Simulation summary

With HSE06, we obtain for La4Tc3O12 (R-3) a unit cell volume (hexagonal axes) of 720.5 Å³ and a number of atoms in the cell of 57. With HSE06, we obtain for Cd3Zn3S2Se4 (P3m1, trigonal) a cell volume V (12 atoms) of 298.5 Å³. Calculations on LiAl(OH)4 (Pm, monoclinic) with r2SCAN+rVV10 yield a cell volume of 70.10 Å³ and a number of atoms in the cell of 10. With PBEsol, we obtain for LaSn2 (I41/amd, tetragonal) a cell volume V (12 atoms) of 357.7 Å³. Calculations on EuMg2Au2 (I4/mmm, tetragonal) with MACE-MPA-0 (machine-learned potential) yield a volume of the unit cell (10 atoms) of 234.8 Å³. With r²SCAN, we obtain for Sr3CoO6 (C2/m) a volume of the conventional unit cell (Z = 2) of 275.9 Å³ and a volume per atom of 13.80 Å³. Calculations on TiRu2Ni (P4/mmm, tetragonal) with PET-OMat-S (machine-learned potential) yield a cell volume V of 53.56 Å³ and a number of atoms in the cell of 4. With GFN1-xTB (tight binding), we obtain for W3MoS8 (P-6m2, hexagonal) a unit-cell volume of 205.7 Å³ and a number of atoms in the cell of 12. Calculations on MgZn3CdTe5 (P1, triclinic) with PET-OMat-S (machine-learned potential) yield a cell volume V (10 atoms) of 317.8 Å³. With rev-vdW-DF2, we obtain for ZrSi3C2Ge2 (R3m, rhombohedral) a unit-cell volume (hexagonal axes, Z = 3) of 364.3 Å³ and a volume per atom of 15.18 Å³. Calculations on Mn3GaN (Pm-3m, cubic) with SevenNet-l3i5 (machine-learned potential) yield a unit-cell volume (5 atoms) of 53.91 Å³. Calculations on LaOI (P4/nmm) with HSE06+D3 yield a conventional cell volume (6 atoms) of 147.9 Å³. Calculations on Lu7AgGe4O20 (P1, triclinic) with r²SCAN yield a cell volume of 427.5 Å³ and a number of atoms in the cell of 32. Calculations on VFeNiIr (Pmmm, orthorhombic) with r²SCAN yield a conventional cell volume of 49.64 Å³ and a number of formula units Z of 1. With HSE06, we obtain for Zn4SSe3 (Pm) a cell volume of 178.6 Å³ and a number of formula units Z of 1. Calculations on Ca2PI (R-3m, rhombohedral) with optB88-vdW yield a unit cell volume (hexagonal axes) of 351.7 Å³, a number of formula units Z of 3 and a volume per atom of 29.31 Å³.